Simulation summary

We ran DFT-HSE06 on Na3AuF4 [P-3m1] and found that its unit-cell volume is 112.6 Å³, its number of formula units Z is 1 and its volume per atom is 14.07 Å³.
We ran revPBE+D3 on orthorhombic OsB2 [Pmmn] and found that its volume of the unit cell is 53.76 Å³ and its number of atoms in the cell is 6.
When orthorhombic BaHfSe3 [Amm2, no. 38] is calculated with PET-MAD-S 1.6 (machine-learned potential), the cell volume (Z = 2) is 283.1 Å³.
We ran DFT-r2SCAN on Zr5Te4 [I4/m] and found that its unit cell volume is 457.9 Å³ and its number of atoms in the cell is 18.
We ran PET-OMat-S (machine-learned potential) on TaGeSi [Fdd2] and found that its volume of the unit cell (24 atoms) is 374.5 Å³.
We ran DFT-r2SCAN on KNaAl2O4 [I-4] and found that its volume of the conventional unit cell (16 atoms) is 213.6 Å³.
When alpha-CdSO4 [Pmn21] is calculated with DFT-PBEsol, the volume of the conventional unit cell (12 atoms) is 147.2 Å³.
We ran r2SCAN+U on KCrF6 [R-3] and found that its volume of the conventional unit cell (hexagonal axes, 24 atoms) is 330.0 Å³.
When monoclinic ordered Hf0.75Zr0.25Se3 [Cm, no. 8] is calculated with rVV10, the volume of the unit cell is 784.3 Å³, the number of atoms in the cell is 32 and the volume per atom is 24.51 Å³.
We ran rev-vdW-DF2 on FeMnAsCl [Pmm2] and found that its volume of the conventional unit cell is 70.23 Å³, its number of atoms in the cell is 4 and its volume per atom is 17.56 Å³.
When rhombohedral LiLu2NbO6 [R3, no. 146] is calculated with DFT-HSE06, the unit cell volume (hexagonal axes, 30 atoms) is 369.9 Å³.
We ran DFT-r2SCAN on trigonal NiCu5 [P-3m1, no. 164] and found that its unit-cell volume (Z = 1) is 67.61 Å³.
When rhombohedral calcium ferrate(IV) [R-3c, no. 167] is calculated with r2SCAN+U, the unit-cell volume (hexagonal axes, Z = 6) is 321.6 Å³.
We ran rev-vdW-DF2 on TaWS2Se2 [P3m1] and found that its conventional cell volume (6 atoms) is 119.7 Å³.
We ran DFT-r2SCAN on monoclinic BaSnGeO5 [C2/c, no. 15] and found that its cell volume is 462.1 Å³ and its number of formula units Z is 4.
When Mn3WO8 [P2] is calculated with SevenNet-l3i5 (machine-learned potential) (remark: not the ground state), the cell volume V is 130.0 Å³, the number of atoms in the cell is 12 and the volume per atom is 10.83 Å³.